| crystal | space group | theory | remark | result |
|---|---|---|---|---|
| FeGa2Se4 | P-42m | DFT (PBEsol) | not the ground state | unit cell volume 163.2 Å³; number of formula units Z 1 |
| NiSi2 | Fm-3m | TPSS | - | unit cell volume 157.0 Å³; number of atoms in the cell 12 |
| BiOF | Pbcm | r2SCAN+D4 | - | unit cell volume 174.2 Å³; number of atoms in the cell 12 |
| In3BAs2Sb2 | Cm | DFT (PBEsol) | - | unit cell volume (Z = 2) 426.8 Å³ |
| BiGaO3 | R3c | DFT (r2SCAN) | - | unit cell volume (hexagonal axes) 363.6 Å³; number of formula units Z 6 |
| MnPSe | Pmn21 | MACE-MPA-0 (machine-learned potential) | doubtful: it relaxed to a cell whose proportions differ from the given one's by over 8% | unit cell volume 94.78 Å³; number of formula units Z 2 |
| Ti4MoPd3 | P4/mmm | HISS | - | unit cell volume 124.5 Å³; number of formula units Z 1 |
| Ti3Ni2Ga | P4/mmm | PET-OMat-S (machine-learned potential) | - | unit cell volume (6 atoms) 86.03 Å³; volume per atom 14.34 Å³ |
| Sc2SnSb | Cmcm | OFR2 | - | unit cell volume (16 atoms) 385.6 Å³ |
| MgScCuZn | P42/mmc | DFT (r2SCAN) | - | unit cell volume (8 atoms) 136.7 Å³; volume per atom 17.09 Å³ |
| In3Ga4Sb4As3 | R3m | MACE-MPA-0 (machine-learned potential) | - | unit cell volume (hexagonal axes, 42 atoms) 1254 Å³ |
| ordered AlP0.5As0.5 | P3m1 | GFN1-xTB (tight binding) | - | unit cell volume 257.6 Å³; number of atoms in the cell 12; volume per atom 21.47 Å³ |